DFT results

- CaSr₂BN₃ (space group P4/mmm, tetragonal): BEEF-vdW lowest optical phonon frequency at Γ (imaginary shown as negative) -50.64 cm-1
- Sn₂Cu₂AgNi₃ (space group R3m, rhombohedral): MACE-MPA-0 (machine-learned potential) lowest optical phonon frequency at Γ (imaginary shown as negative) 55.79 cm-1
- BaHOBr (space group P63mc), on the lattice of SrHOBr: SevenNet-l3i5 (machine-learned potential) lowest optical phonon frequency at Γ (imaginary shown as negative) 31.74 cm-1
- CdHgZn2Te4 (space group Cm), +2% uniaxial strain along [100]: DFT-HSE06 lowest optical phonon frequency at Γ (imaginary shown as negative) 29.10 cm-1